HfPd₂Sn₂Ti in Pm was studied in DFT-r2SCAN, where its E_f equals -0.70 eV/atom. Within r2SCAN+rVV10, a fluorite-type PtIn₂(111)/rhombohedral PtTe(0001) stack is found to have a work of separation of 0.94 J/m2, a shortest interatomic distance across the interface of 2.84 Å and a contact potential difference Φ(PtIn₂) − Φ(PtTe) of -0.59 eV. Within DFT-r2SCAN, RhCu4Zn5 in P4/mmm is found to have a Fermi-level density of states of 0.26 per eV per atom. Within r2SCAN+rVV10 shifted to the HSE06 gap, Ba8H2As4O in I4/mmm is found to have a long-wavelength refractive index of 2.78, an electronic contribution to the dielectric constant of 7.71, a n at 589 nm of 3.25, a birefringence in the long-wavelength limit of 0.038, a double refraction for 589 nm light of 0.197 and an E_onset (direct absorption, α = 1/μm) of 1.25 eV. Al2GeO5 in Cmcm was studied in DFT-r2SCAN, where its hull distance equals 58 meV/atom, its cohesion energy equals 5.86 eV/atom and its density equals 4.35 g/cm³. Within HSE06+D3(BJ), arsenic substituting for selenium (site 1 of 3) in ordered GaSe₀.₃₇₅S₀.₆₂₅ in P1 (1 out of 6) is found to have a calculated largest energy gap near the Fermi level of 1.476 eV and a calculated gap between the highest occupied and lowest unoccupied levels of 0.000 eV. Au₁₁GaSr in C2/m was studied in DFT-r2SCAN, where its unscreened plasma frequency equals 4.88 eV, its root-mean-square Fermi velocity equals 8.44 ×10⁵ m/s, its figure of merit ρ0λ equals 18.2 ×10⁻¹⁶ Ω m², its min. plasma freq. equals 4.37 eV, its max. plasma freq. equals 5.41 eV and its ρλ product along the best axis equals 15.0 ×10⁻¹⁶ Ω m². Within DFT-r2SCAN, Fe₄Ir in I4/m ([110] axis strained uniaxially by +3%) is found to have a minimum optical phonon frequency ω_min at the Γ point (imaginary modes negative) of 159.7 cm-1. GeSi₂Sn₃ in Imm2 (-1.5% (001) biaxial strain) was studied in DFT (LDA) (remark: without LO-TO splitting), where its maximum zone-center phonon frequency (no LO-TO splitting) equals 398 cm-1. MgO₄PtZn in P4₁22 was studied in DFT-r2SCAN, where its density equals 7.54 g/cm³, its formation energy with respect to competing phases equals -34 meV/atom and its cohesion energy equals 4.54 eV/atom. Within r2SCAN with spin–orbit coupling, MFM-300(In) (C₁₆H₈In₂O₁₀) is found to have a valence-band spin splitting Δv of 0.00 meV and a SOC-induced conduction-band spin splitting of 3 meV. Within DFT-r2SCAN, Ca₂GeS₄ in Ama2 is found to have an electric field gradient (EFG) Vzz at germanium nuclei of 1.97 ×10²¹ V/m², a germanium electric field gradient (EFG) asymmetry parameter of 0.17, a Ge quadrupolar coupling constant CQ (absolute value) of 9.33 MHz and a Ge NQR frequency ν_NQR (highest line) of 1.55 MHz.